Fm-3m CaO(100) on Cmc21 Ca3Ti2O7(100) / r2SCAN+rVV10 / ideal work of separation: 0.82 J m⁻² / minimum interfacial distance: 2.31 Å / interface dipole (ID): -0.08 eV